At the r2SCAN level, the (001) surface of stannite Cu2CdSnSe4 (I-42m) (slab: large) shows a DFT-r2SCAN OH adsorption energy of 1.22 eV, a DFT-r2SCAN OOH adsorption energy of 4.66 eV and an adsorption energy of OH relative to that of OOH at the r²SCAN level of -3.441 eV.